First-principles data

orthorhombic DyCr6Ge6 (space group Amm2), (010) surface, outermost layer 2 Ge, subsurface 2 Cr by r2SCAN meta-GGA => workfunction 4.68 eV
orthorhombic CuAlO(AsO4) (space group Pnma) by a study of an altermagnet's splitting in HSE06 (with r²SCAN+U's k-mesh correction) (remark: from a coarse k-mesh) => HSE06 mean altermagnetic band splitting 0.012 eV
Ca3Ag2Au4 (space group C2/m) by r2SCAN meta-GGA => volume 22.7 Å³/atom
orthorhombic KCdF3 (space group Pnma) by r²SCAN + SOC => spin-orbit-induced spin splitting in the valence band 0.00 meV, valence-band linear Rashba/Dresselhaus spin-splitting coefficient 0.00 eV Å, conduction-electron spin splitting 0.00 meV, CB spin-splitting coefficient α 0.00 eV Å